Simulation summary

orthorhombic RbAlBr4 in Pnma, #62 by r²SCAN+rVV10 → splitting of the top two valence bands 0.00 eV